YCuGa in C2/m, #12 by r²SCAN -> resistivity–mean free path product along the worst axis 24.1 ×10⁻¹⁶ Ω m²
Y6SbP3Se2 in C2/m, #12 by r²SCAN -> resistivity–mean free path product along the worst axis 27.7 ×10⁻¹⁶ Ω m²
CaPt4Ga2Al in R-3m by r²SCAN -> resistivity–mean free path product along the worst axis 20.0 ×10⁻¹⁶ Ω m²
Gd7Pd3 in P63mc, #186 by r²SCAN -> resistivity–mean free path product along the worst axis 67.0 ×10⁻¹⁶ Ω m², transport spin polarization -31 %
YPd6Sn4 in P-6m2, #187 by r²SCAN -> resistivity–mean free path product along the worst axis 21.2 ×10⁻¹⁶ Ω m²
Ba2Pd6AlGe in C2/m, #12 by r²SCAN -> resistivity–mean free path product along the worst axis 35.4 ×10⁻¹⁶ Ω m²
Sr2Ag3AuAl4 in P-4m2, #115 by r²SCAN -> resistivity–mean free path product along the worst axis 25.3 ×10⁻¹⁶ Ω m²
ZrCoAu in Cmcm by r²SCAN -> resistivity–mean free path product along the worst axis 56.1 ×10⁻¹⁶ Ω m²
La2PtCuSn4 in Amm2, #38 by r²SCAN -> resistivity–mean free path product along the worst axis 45.8 ×10⁻¹⁶ Ω m²
Pd2IrTe2 in Ibam, #72 by r²SCAN -> resistivity–mean free path product along the worst axis 26.1 ×10⁻¹⁶ Ω m²
CoNi5As in P4/mmm, #123 by r²SCAN -> resistivity–mean free path product along the worst axis 32.6 ×10⁻¹⁶ Ω m²
NbPdSi in P21/m by r²SCAN -> resistivity–mean free path product along the worst axis 38.5 ×10⁻¹⁶ Ω m²